| compound | space group | case | functional | result |
|---|---|---|---|---|
| Ca3Ni2Sn4 | C2/m | - | r²SCAN | elastic stiffness constant C44 31.5 GPa; elastic stiffness constant C55 20.4 GPa; elastic stiffness constant C66 32.6 GPa; elastic stiffness constant C15 -2.0 GPa; elastic stiffness constant C25 3.2 GPa; elastic stiffness constant C35 -2.8 GPa |
| Sc5CS5 | C2/m | - | r²SCAN | modulus of rigidity 69.2 GPa; modulus of elasticity in tension 168 GPa; Poisson's ratio (μ) 0.21; mass per unit volume 3.31 g cm⁻³; bulk modulus 97.6 GPa; universal anisotropy 0.23 |
| NaSrP | P4/nmm | (211) surface | r2SCAN+rVV10 | surface energy 0.73 J m⁻² |
| K2CaCeSe4 | P2/m | - | r2SCAN+SOC | VB spin splitting 0.00 meV; spin-splitting parameter α of the valence band 0.00 eV Å; CB spin splitting 0.00 meV; spin-splitting parameter α of the conduction band 0.00 eV Å |